compound & symmetry & method & computed bandgap E_g for a single spin orientation [eV] \\
\hline
monoclinic TlMnTc2O8 & C2/m & HSE06 & 2.26 \\